Calculated properties

r²SCAN+rVV10 gives Li2LaNpTe4 (P2/m, #10) a formation energy of -1.44 eV atom⁻¹.